DFT results

r2SCAN run on BaF11Ta2 [Ibam, orthorhombic] finished: D(EF) = 0.067 per eV per atom